Simulation summary

Ti3CrN2 (Imma) by r²SCAN (remark: doubtful) → cell volume (24 atoms) 286.1 Å³
monoclinic TiHfS6 (No. 6) by r2SCAN+D3(BJ) → cell volume 155.5 Å³, number of formula units Z 1, volume per atom 19.44 Å³
tetragonal TlRbSe2 (No. 140) by r²SCAN → cell volume (Z = 4) 508.2 Å³, volume per atom 31.76 Å³
orthorhombic In4NP3 (No. 25) by PBEsol → cell volume (8 atoms) 180.1 Å³
trigonal Al2GaSb3 (No. 156) by PBE+D3(BJ) → cell volume (Z = 1) 173.6 Å³, volume per atom 28.94 Å³
orthorhombic ZnBaF4 (No. 36) by BEEF-vdW → cell volume 385.0 Å³, number of atoms in the cell 24, volume per atom 16.04 Å³
BiGaO3 (R3c) by r2SCAN+rVV10 → cell volume (hexagonal axes) 359.7 Å³, number of formula units Z 6
hexagonal ordered LaZn0.5Cd1.5 (No. 187) by PET-OMat-S (machine-learned potential) → cell volume (6 atoms) 158.9 Å³, volume per atom 26.49 Å³
Ga3AsSb2 (I-4m2) by PBEsol → cell volume (Z = 2) 318.6 Å³
Ti6CoZn (I4/mmm) by PET-OMat-S (machine-learned potential) → cell volume 252.0 Å³, number of atoms in the cell 16
C54 TiSi2 by PET-OMAD-S (machine-learned potential) → cell volume (Z = 8) 330.9 Å³
trigonal Al6CuAgNi2 (No. 156) by r²SCAN → cell volume 147.1 Å³, number of formula units Z 1